Calculations on rhombohedral ordered LiCdP0.5Sb0.5 (space group No. 160) with r2SCAN meta-GGA yield a cell volume (hexagonal axes, 18 atoms) of 392.6 Å³ and a volume per atom of 21.81 Å³.
With DFT (PBEsol), we obtain for Ag2ZnGeS4 (space group Pc) a cell volume (16 atoms) of 334.2 Å³.
Calculations on FeCoNi2 (space group Pmmm) with MACE-MPA-0 (machine-learned potential) yield a cell volume (4 atoms) of 44.84 Å³ and a volume per atom of 11.21 Å³.
With SevenNet-l3i5 (machine-learned potential), we obtain for Zr4Pd5In (space group P4/mmm) a cell volume (Z = 1) of 190.0 Å³.
Calculations on Nb3IrPd2 (space group P4/mmm) with vdW-DF2 yield a cell volume of 105.3 Å³ and a number of atoms in the cell of 6.
With PET-OMAD-S+D3(BJ) (machine-learned potential), we obtain for monoclinic ZrSeS4 (space group No. 10) a cell volume (Z = 1) of 120.1 Å³.
Calculations on rhombohedral ScTi2CrO6 (space group No. 146) with r2SCAN meta-GGA (remark: doubtful) yield a cell volume (hexagonal axes, Z = 3) of 318.2 Å³ and a volume per atom of 10.61 Å³.
Calculations on cubic Na2LiMoF6 (space group No. 225) with r2SCAN+D3(BJ) yield a cell volume (Z = 4) of 495.8 Å³.
Calculations on orthorhombic ordered Ge0.25Si0.75O2 (space group No. 71) with DFT (PBEsol) yield a cell volume of 198.0 Å³ and a number of atoms in the cell of 24.
With r2SCAN meta-GGA, we obtain for monoclinic Sr2Pt(OH)8 (space group No. 14) a cell volume of 362.1 Å³ and a number of atoms in the cell of 38.
With r2SCAN meta-GGA, we obtain for trigonal BaVRuO6 (space group No. 149) (remark: not the ground state) a cell volume (Z = 1) of 129.6 Å³.
Calculations on orthorhombic K2Te3 (space group No. 62) with DFT (PBEsol) yield a cell volume (20 atoms) of 730.1 Å³.
With r2SCAN meta-GGA, we obtain for rhombohedral HfAuF6 (space group No. 148) a cell volume (hexagonal axes, Z = 3) of 367.2 Å³.
Calculations on rhombohedral TlNdTe2 (space group No. 166) with DFT (PBE) yield a cell volume (hexagonal axes, 12 atoms) of 445.2 Å³.
Calculations on ZrWO4F2 (space group Pmmm) with PET-OMAD-S (machine-learned potential) yield a cell volume (8 atoms) of 126.3 Å³.
With DFT (PBE), we obtain for monoclinic BiSb3Se2Te4 (space group No. 8) a cell volume of 659.4 Å³ and a number of formula units Z of 2.
Calculations on BeZnSi2As4 (space group P1) with MACE-MPA-0 (machine-learned potential) yield a cell volume of 500.5 Å³ and a number of formula units Z of 3.
Calculations on rhombohedral SrI2 (space group No. 166) with r2SCAN+rVV10 yield a cell volume (hexagonal axes, Z = 3) of 411.3 Å³.
Calculations on rhombohedral Rb3Y3TiSe8 (space group No. 166) with r2SCAN+rVV10 yield a cell volume (hexagonal axes, 45 atoms) of 1381 Å³ and a volume per atom of 30.68 Å³.
Calculations on tetragonal NiZn2Si (space group No. 139) with HSE06 hybrid DFT yield a cell volume of 102.5 Å³ and a number of formula units Z of 2.
With DFT (PBE), we obtain for BaCdF2Cl2 (space group R-3m) a cell volume (hexagonal axes) of 425.5 Å³, a number of formula units Z of 3 and a volume per atom of 23.64 Å³.
With PET-OMAD-S+D3(BJ) (machine-learned potential), we obtain for trigonal Zn3STe2 (space group No. 156) a cell volume of 144.7 Å³, a number of formula units Z of 1 and a volume per atom of 24.12 Å³.
Calculations on tetragonal BaPdPtSb2 (space group No. 139) with r2SCAN meta-GGA yield a cell volume (20 atoms) of 494.0 Å³.
With DFT (PBEsol), we obtain for kyanite (Al2SiO5) (space group P-1) a cell volume (32 atoms) of 294.1 Å³.
Calculations on orthorhombic ZrRhPdAg (space group No. 47) with r2SCAN meta-GGA yield a cell volume of 65.04 Å³, a number of atoms in the cell of 4 and a volume per atom of 16.26 Å³.
With r2SCAN+D4, we obtain for orthorhombic CuSCN (space group No. 61) a cell volume of 506.9 Å³ and a number of formula units Z of 8.
Calculations on trigonal SrHg5P4 (space group No. 164) with MACE-MPA-0 (machine-learned potential) yield a cell volume of 245.6 Å³ and a number of atoms in the cell of 10.
With optB88-vdW, we obtain for sillenite Bi12SiO20 a cell volume of 1055 Å³ and a number of atoms in the cell of 66.
Calculations on monoclinic MgCdZn2O4 (space group No. 6) with vdW-DF-C09 yield a cell volume of 107.3 Å³ and a number of formula units Z of 1.
Calculations on orthorhombic Sc2NbVO8 (space group No. 38) with HSE06 hybrid DFT yield a cell volume (24 atoms) of 328.9 Å³.
With r2SCAN meta-GGA, we obtain for YNb4TcRu4 (space group R-3m) a cell volume (hexagonal axes, Z = 3) of 495.3 Å³ and a volume per atom of 16.51 Å³.
With HSE06 hybrid DFT, we obtain for cubic CdIn2S4 (space group No. 227) a cell volume of 1298 Å³ and a number of formula units Z of 8.